compound & symmetry & system & theory & computed band gap [eV] \\
\hline
Sc$_{6}$O & P$\bar{3}$1m & -4.5% uniaxial strain along [0001] & hybrid DFT (HSE06) & 0.00 \\